compound & space group & system & method & remark & total energy with respect to the ferromagnetically initialized calculation [meV per Cr atom] \\
\hline
Cr2ZrS4 & C2/m & spin-unpolarized & LDA & doubtful: it includes the strain energy of another functional's geometry & -188.0 \\